Computed values

formula, symmetry, method, result
AuBi2Y, P4/nmm, PET-OMat-S (machine-learned potential), unit cell volume 213.2 Å³; number of atoms in the cell 8
CCd3Mn9N2, P-3m1, SevenNet-0 (machine-learned potential), unit cell volume (15 atoms) 194.6 Å³; volume per atom 12.97 Å³
BeGeMgTe4, I-4, mBEEF, unit cell volume (14 atoms) 431.2 Å³
CsCuSe, P2_1/m, r2SCAN, unit cell volume (6 atoms) 220.5 Å³
CuTe4V2, Pm, r2SCAN, unit cell volume 175.4 Å³; number of atoms in the cell 7; volume per atom 25.06 Å³
Ag2Ba2O3S, Fmmm, HSE06, unit cell volume (Z = 4) 618.4 Å³
PdRuSc2, Fm-3m, TM, unit cell volume (Z = 4) 269.5 Å³; volume per atom 16.84 Å³
AsB2N, I-42d, r2SCAN, unit cell volume 149.4 Å³; number of formula units Z 4